[r2SCAN] A15 Nb3Ge, isolated Ta impurity (remark: it replaces Ge): ΔH_sol at saturation = -0.96 eV, misfit volume ΔV = 4.1 Å³ per solute atom
[r2SCAN] rutile-type IrO2, dilute F-on-O substitution (F_O): ΔH_sol at saturation = 0.78 eV, misfit volume ΔV = 2.8 Å³ per solute atom
[r2SCAN] NiSi2 (space group Fm-3m), dilute Zr solute (remark: it replaces Si): ΔH_sol at saturation = 2.35 eV, misfit volume ΔV = 12.3 Å³ per solute atom